First-principles data

C30H44N2O4 [P-1] was studied in r²SCAN+rVV10, where its volume per atom equals 8.2 Å^3/atom. Within DFT (r2SCAN), Ta4W3Mo4 [C2/m] is found to have a 400–700 nm absorption cross section per volume of a sphere in water in the small-particle limit of 11 μm²/μm³ and a 700–1350 nm absorption cross section per volume of a sphere in water in the small-particle limit of 3.8 μm²/μm³.